Simulation summary

r²SCAN gives BaPt5In2 (Pna21) a V/N of 21 Å^3/atom.
r²SCAN+rVV10 with HSE06 band edges predicts that Fm-3m Au(111) on C2/c Al2Ge2O7(11-1) (remark: this method failed a lab check: a barrier's change between two metals on one substrate) has an electron barrier height of 1.72 eV and a hole barrier height of 3.94 eV.
GGA-PBEsol gives Au1 In1 Pd2 (#123) a density of electronic states g(E) within roughly 0.2 eV on either side of the Fermi level of 0.176 states/eV per atom, an avg. Fermi velocity vF of 6.343 10⁵ m/s, a G_VRH of 62.40 GPa, a Young's modulus (Voigt–Reuss–Hill average) of 166.5 GPa, an elastic tensor component C11 of 229.6 GPa and an elastic tensor component C12 of 127.0 GPa.
r²SCAN gives C1 Fe2 Ga2 La2 (#12) an electronic density of states at the Fermi level N(EF) of 0.25 per eV per atom.
r²SCAN gives Sr9In3O2 (P-3m1) a ⟨V_Bader⟩(Sr) of 23.2 Å3, a ⟨V_Bader⟩(In) of 63.3 Å3 and a ⟨V_Bader⟩(O) of 17.2 Å3.
r²SCAN+rVV10 with HSE06 band edges predicts that V_Te in Ga2 S2 Te1 (#9) (remark: further charges may be stable) has a transition level ε(+2/0) measured from the VBM of 0.76 eV, a transition level ε(+2/0) measured down from the CBM of 1.77 eV, a transition level ε(0/-2) measured from the VBM of 1.63 eV and a transition level ε(0/-2) measured down from the CBM of 0.90 eV.
r²SCAN+rVV10 predicts that C12H36AgBiI12N4 (#2) has an electron effective mass m* (in-plane) of 1.2 m_0, an electron density-of-states effective mass of 3.2 m_0, a conduction-band effective DOS at room temperature of 1.5e+20 cm^-3, an energy separation to the next conduction band of 0.01 eV, a hole eff. mass of 0.76 m_0 and an effective mass of holes within the layers of 0.51 m_0.
r²SCAN+rVV10 gives the (10-1) facet of Nb2 Se9 (#2) (top layer Se, then Se and Se) a mean in-plane tensile surface stress of 0.1 N/m.
r²SCAN+rVV10 gives Y3In3TiTe8 (R-3m) a main component Vzz of the EFG tensor at Y of -1.04 ×10²¹ V/m², a ηQ(Y) of 0.86, a main component Vzz of the EFG tensor at In of -2.60 ×10²¹ V/m², a ηQ(In) of 0.01, a magnitude of the In quadrupole coupling constant of 48.5 MHz and a highest In NQR frequency of 8.09 MHz.
r²SCAN+U+rVV10 gives Br5 In2 V1 (#42) a V–Br nearest-neighbor distance of 2.34 Å and an In–Br nearest-neighbor distance of 3.20 Å.
r²SCAN+rVV10 predicts that Ag1 Cd1 Cu1 Si1 Te4 (#82) has a Si–Te nearest-neighbor distance of 2.54 Å, a Cu–Te nearest-neighbor distance of 2.55 Å, an Ag–Te nearest-neighbor distance of 2.75 Å and a Cd–Te nearest-neighbor distance of 2.85 Å.
r²SCAN predicts that Be1 Se2 Zn1 (#115) has a G-modulus of 40.3 GPa, an E of 102 GPa, a Poisson's ratio ν of 0.26, a mass density of 4.85 g/cm^3, a bulk modulus of 71.9 GPa and a universal elastic anisotropy index of 0.50.